DFT results

Within DFT (r2SCAN), CsBi(SO₄)₂ in R3̄, No. 148 is found to have a magnitude of e²qQ/h at the Bi site of 19.2 MHz, a highest ν_NQR(Bi) of 3.20 MHz, a sulfur electric field gradient (V_zz) of -2.95 ×10²¹ V/m², an asymmetry parameter η of the S EFG tensor of 0.00, a magnitude of e²qQ/h at the S site of 4.96 MHz and a highest ν_NQR(S) of 2.48 MHz.
Within DFT (r2SCAN), Cs₂RbCo(CN)₆ in P2₁/c, No. 14 is found to have a magnitude of e²qQ/h at the Rb site of 4.71 MHz, a highest ν_NQR(Rb) of 2.60 MHz, a cobalt electric field gradient (V_zz) of -0.35 ×10²¹ V/m², an asymmetry parameter η of the Co EFG tensor of 0.90, a magnitude of e²qQ/h at the Co site of 3.51 MHz and a highest ν_NQR(Co) of 0.687 MHz.
Within DFT (r2SCAN), the thorium ruthenium silicide ThRu₃Si₂ in P6/mmm, No. 191 is found to have a magnitude of e²qQ/h at the Ru site of 88.4 MHz, a highest ν_NQR(Ru) of 26.4 MHz, a silicon electric field gradient (V_zz) of -2.82 ×10²¹ V/m² and an asymmetry parameter η of the Si EFG tensor of 0.00.
SbAsP₂ in R3m, No. 160 was studied in r2SCAN+rVV10, where its magnitude of e²qQ/h at the As site equals 89.2 MHz and its highest ν_NQR(As) equals 44.6 MHz.
Within r2SCAN+rVV10, Sr₃AsBrCl₂ in P4/mmm, No. 123 is found to have a magnitude of e²qQ/h at the Br site of 57.6 MHz, a highest ν_NQR(Br) of 28.8 MHz, a chlorine electric field gradient (V_zz) of -4.12 ×10²¹ V/m², an asymmetry parameter η of the Cl EFG tensor of 0.09, a magnitude of e²qQ/h at the Cl site of 8.13 MHz and a highest ν_NQR(Cl) of 4.07 MHz.
Within r2SCAN+U, Mg2ZnNiO4 in P2/m is found to have a magnitude of e²qQ/h at the Ni site of 0.284 MHz and a highest ν_NQR(Ni) of 0.149 MHz.
the Pd-In-Ga compound PdInGa₅ in P4/mmm, No. 123 was studied in DFT (r2SCAN), where its magnitude of e²qQ/h at the In site equals 126 MHz and its highest ν_NQR(In) equals 21.0 MHz.
Within r2SCAN+U, DyCu(TeO3)2Cl in P21/c is found to have a magnitude of e²qQ/h at the Cl site of 5.46 MHz and a highest ν_NQR(Cl) of 3.12 MHz.
the europium rhodium boride Eu₂Rh₅B₄ in Fmmm, No. 69 was studied in DFT (r2SCAN), where its magnitude of e²qQ/h at the B site equals 0.650 MHz and its highest ν_NQR(B) equals 0.352 MHz.
Within DFT (r2SCAN), K₄Ru(NO₂)₆ (potassium hexanitroruthenate(II)) in R3̄, No. 148 is found to have a magnitude of e²qQ/h at the N site of 4.06 MHz and a highest ν_NQR(N) of 3.27 MHz.
Within DFT (r2SCAN), La2Au4AlSi3 in P-4m2 is found to have a magnitude of e²qQ/h at the Al site of 8.71 MHz and a highest ν_NQR(Al) of 2.61 MHz.
Sr₂SbAs₂ in P4/mbm, No. 127 was studied in r2SCAN+rVV10, where its magnitude of e²qQ/h at the Sb site equals 438 MHz, its highest ν_NQR(Sb) equals 131 MHz, its arsenic electric field gradient (V_zz) equals 21.9 ×10²¹ V/m², its asymmetry parameter η of the As EFG tensor equals 0.11, its magnitude of e²qQ/h at the As site equals 165 MHz and its highest ν_NQR(As) equals 82.5 MHz.